| crystal | symmetry | method | remark | result |
|---|---|---|---|---|
| L12 Al3U | - | HSEsol | not the ground state | unit-cell volume 78.03 Å³; number of atoms in the cell 4 |
| Cs3AsCl6 | Fm-3m | r2SCAN+rVV10 | - | unit-cell volume 1444 Å³; number of formula units Z 4 |
| CaGe2P2 | R-3m | r2SCAN+rVV10 | - | unit-cell volume (hexagonal axes, 15 atoms) 306.4 Å³ |
| Mn2GdGeSi | I4mm | r2SCAN | - | unit-cell volume (10 atoms) 176.6 Å³; volume per atom 17.66 Å³ |
| Ni3Ti | Pmmn | vdW-DF-cx | - | unit-cell volume (8 atoms) 91.23 Å³; volume per atom 11.40 Å³ |
| SrAs2F12 | Pm-3m | r2SCAN | - | unit-cell volume (Z = 4) 954.0 Å³ |
| W2Mn7N9 | C2 | r2SCAN | - | unit-cell volume (36 atoms) 441.4 Å³ |
| Ga3PdSr | I4mm | r2SCAN+rVV10 | - | unit-cell volume 201.3 Å³; number of atoms in the cell 10 |
| IrCo5 | Cmmm | PBEsol | - | unit-cell volume 132.4 Å³; number of formula units Z 2; volume per atom 11.03 Å³ |
| WZrLi2O6 | R3 | SevenNet-0+D3(BJ) (machine-learned potential) | - | unit-cell volume (hexagonal axes, Z = 3) 328.8 Å³; volume per atom 10.96 Å³ |
| ZnHgPo2 | I-42d | r2SCAN+rVV10 | - | unit-cell volume 548.8 Å³; number of atoms in the cell 16 |
| La2CaTe3 | P-3m1 | r2SCAN+rVV10 | - | unit-cell volume 199.0 Å³; number of formula units Z 1; volume per atom 33.17 Å³ |
| Zn5S3Se2 | R3m | PET-MAD-S 1.6 (machine-learned potential) | - | unit-cell volume (hexagonal axes) 624.7 Å³; number of formula units Z 3 |
| CdAu4Na2S4 | Ibam | PBE | - | unit-cell volume (44 atoms) 1023 Å³ |
| Re2Sn3Te10 | P-3m1 | r2SCAN+rVV10 | - | unit-cell volume 437.5 Å³; number of atoms in the cell 15 |
| In4S3Se3 | R32 | PBE | - | unit-cell volume (hexagonal axes, 30 atoms) 744.6 Å³ |
| MnP-type MoAs | - | r2SCAN+rVV10 | - | unit-cell volume 129.0 Å³; number of atoms in the cell 8 |
| Ni2TaCd | P4/mmm | mBEEF | - | unit-cell volume 58.69 Å³; number of atoms in the cell 4 |
| Ga2InYN4 | P3m1 | PBEsol | - | unit-cell volume 111.7 Å³; number of atoms in the cell 8; volume per atom 13.96 Å³ |
| Al2HgF6 | Fd-3m | r2SCAN+rVV10 | - | unit-cell volume (72 atoms) 919.4 Å³; volume per atom 12.77 Å³ |
| Bi4Cu3La3 | I-43d | r2SCAN | - | unit-cell volume 1025 Å³; number of formula units Z 4 |
| HfSb | P213 | r2SCAN | - | unit-cell volume 176.6 Å³; number of atoms in the cell 8 |
| SnCdPb2Te4 | R-3m | r2SCAN | - | unit-cell volume (hexagonal axes, 24 atoms) 779.1 Å³ |
| ZrInAgTe4 | C2/m | r2SCAN+rVV10 | - | unit-cell volume 877.5 Å³; number of formula units Z 4 |
| MnP-type CrAs | - | HSEsol | - | unit-cell volume (8 atoms) 131.4 Å³; volume per atom 16.42 Å³ |
| cubic Na3SbS4 | - | r2SCAN | - | unit-cell volume 369.6 Å³; number of formula units Z 2; volume per atom 23.10 Å³ |
| SnMg2SiN4 | I-4 | MACE-MPA-0 (machine-learned potential) | - | unit-cell volume 201.8 Å³; number of formula units Z 2 |
| CoTi5 | Cmmm | r2SCAN | - | unit-cell volume (Z = 2) 187.7 Å³ |
| Co2NpGe2 | I4/mmm | r2SCAN | - | unit-cell volume 162.5 Å³; number of formula units Z 2; volume per atom 16.25 Å³ |
| Nb2SnO5 | Pc | r2SCAN+rVV10 | - | unit-cell volume (80 atoms) 1116 Å³; volume per atom 13.95 Å³ |
| Au2CaRbAs2 | P63/mmc | r2SCAN | - | unit-cell volume 314.5 Å³; number of atoms in the cell 12; volume per atom 26.21 Å³ |
| zinc-blende MgSe | F-43m | PBE | - | unit-cell volume 215.4 Å³; number of formula units Z 4; volume per atom 26.92 Å³ |